Computed values

| Formula | Symmetry | Case | Functional | Remark | Result |
|---|---|---|---|---|---|
| OsKOCl4 | C2/m | two-dimensional crystal, thickness 1 layer | r2SCAN | doubtful | density of states within about 0.2 eV of the Fermi level 0.599 states/eV per atom; spin polarisation near the Fermi level -60.94 %; largest spin moment on one atom 0.219 μB |
| GaTi3C | P2/m | - | r2SCAN | - | reflectance (450 nm) 49 %; reflectance (550 nm) 50 %; reflectance (633 nm) 51 %; reflectance (650 nm) 51 % |
| Pd5Ni5Fe2 | Pmma | (2+2) SL | r2SCAN | - | mean distance from Pd to its 12 nearest neighbours 2.685 Å |
| half-Heusler PtScSb | - | - | HSE06 | - | computed least direct gap 1.30 eV |